DFT results

## Fe₄ZrMg (space group F4̄3m)
MS0 results
mean atomic volume: 13.7 Å3/atom